{"compound": "La₂Pd₄Ga₃Si", "space_group": "P4̄m2, no. 115", "method": "DFT (r2SCAN)", "remark": "metallic, and in good metals electrons carry most of the heat", "K/μ": 4.72, "longitudinal wave velocity [km/s]": 4.20, "transverse elastic wave velocity vt [km/s]": 1.71, "average speed of sound [km/s]": 1.93, "TD [K]": 215, "glass limit of κ_lat [W/m-K]": 0.59}
{"compound": "Sc₂HfNi₄Si₄", "space_group": "Immm, no. 71", "method": "DFT (r2SCAN)", "remark": "metallic, and in good metals electrons carry most of the heat", "K/μ": 1.50, "longitudinal wave velocity [km/s]": 6.79, "transverse elastic wave velocity vt [km/s]": 4.03, "average speed of sound [km/s]": 4.47, "TD [K]": 553, "glass limit of κ_lat [W/m-K]": 1.4}
{"compound": "Mn₃Rh₂Se₈", "space_group": "C2/m, no. 12", "method": "DFT (r2SCAN)", "K/μ": 1.81, "longitudinal wave velocity [km/s]": 3.62, "transverse elastic wave velocity vt [km/s]": 2.04, "average speed of sound [km/s]": 2.27, "TD [K]": 242, "glass limit of κ_lat [W/m-K]": 0.55}
{"compound": "MgTiIn₂", "space_group": "P4/mmm, no. 123", "method": "DFT (r2SCAN)", "remark": "metallic, and in good metals electrons carry most of the heat", "K/μ": 1.41, "longitudinal wave velocity [km/s]": 4.76, "transverse elastic wave velocity vt [km/s]": 2.88, "average speed of sound [km/s]": 3.18, "TD [K]": 347, "glass limit of κ_lat [W/m-K]": 0.79}